Computed values

- Li2BeGe (F-43m), temperature: 300: Boltzmann equation in r2SCAN+rVV10 average lattice thermal conductivity at 300 K (r2SCAN+rVV10) 7.4 W/(m·K), lowest principal lattice thermal conductivity at 300 K from the phonon Boltzmann equation with r2SCAN force constants 7.45 W/(m·K), max-to-min anisotropy ratio of the phonon thermal conductivity at 300 K from r²SCAN BTE calculations 1.00, average relative linewidth ⟨Γ/ω⟩ at 300 K from the r2SCAN phonon Boltzmann equation 2.02 %, wave-like tunneling fraction of the lattice thermal conductivity at 300 K from the Boltzmann transport equation with r2SCAN 4.24 %
- w-boron monoarsenide, temperature: 300: Boltzmann equation in r2SCAN+rVV10 average lattice thermal conductivity at 300 K (r2SCAN+rVV10) 1064.90 W/(m·K), lowest principal lattice thermal conductivity at 300 K from the phonon Boltzmann equation with r2SCAN force constants 872.95 W/(m·K), max-to-min anisotropy ratio of the phonon thermal conductivity at 300 K from r²SCAN BTE calculations 1.33, average relative linewidth ⟨Γ/ω⟩ at 300 K from the r2SCAN phonon Boltzmann equation 0.03 %, wave-like tunneling fraction of the lattice thermal conductivity at 300 K from the Boltzmann transport equation with r2SCAN 0.00 %; vs observed: BAs (F-43m): thermal conductivity 1000 W/(m K)